Q: What does r²SCAN give for monoclinic Bi9 Cd7 In2 La2 (Cm) (no spin)?
A: The computed band gap is 0.00 eV.

Q: What does HSE give for tetragonal K1 Na1 O1 (P4/nmm)?
A: The computed band gap is 3.95 eV.